First-principles data

trigonal Bi2CN2O2 [P-3m1] was studied in SCAN, where its cell volume V (7 atoms) equals 108.6 Å³.